Computed values

| crystal | space group | system | theory | remark | result |
|---|---|---|---|---|---|
| Ni14CuSi | Amm2 | - | DFT (r2SCAN) | - | ωp 4.30 eV; root-mean-square Fermi velocity 2.72 ×10⁵ m/s; ρλ 9.64 ×10⁻¹⁶ Ω m²; lowest Drude plasma frequency 4.16 eV; max. plasma freq. 4.52 eV; product of resistivity and electron mean free path along the most favourable axis 7.78 ×10⁻¹⁶ Ω m² |
| Y2In3Ge | Pmm2 | - | DFT (r2SCAN) | - | perceptual lightness L* 81; CIELAB a* 0.00; yellowness (b*) 2; C* 2 |
| KSb(CO₃)₂ | #15 | - | DFT (r2SCAN) | - | energy offset between the first and second valence bands 0.00 eV |
| TiCuB | #63 | ε_biax = -2.25% in the (001) plane, all other strains zero | N12 | - | mean density of states in a window of roughly ±0.2 eV centred on EF 0.353 states/eV per atom; strain energy 16.43 meV per atom; mean in-plane stress σ∥ (positive = tensile) -11.11 GPa |
| TaNiPt₄ | #65 | - | DFT (r2SCAN) | - | DOS at the Fermi level (SOC included) 0.67 per eV per atom; cohesive energy with SOC 5.99 eV/atom |
| Cd₂Si₂AsN₃ | #5 | - | PET-OMat-S (machine-learned potential) | doubtful: it relaxed to a cell whose proportions differ from the given one's by over 8% | formation enthalpy -0.36 eV/atom |
| NdFe12B6 | R-3m | - | DFT (r2SCAN) | - | total moment (4f moments not included) 25.81 μB per formula unit; magnetic polarization J with 4f moments omitted 1.49 T; degree of spin polarisation at the Fermi energy in per cent (4f moments omitted) -30 |
| Na(110) [Im3̄m] contact to ScPdSb(110) [F4̄3m] | - | - | r²SCAN+rVV10 with HSE06 band edges | this method failed a lab check: a barrier's change between two metals on one substrate | electron Schottky barrier 0.483 eV; hole Schottky barrier -0.0827 eV |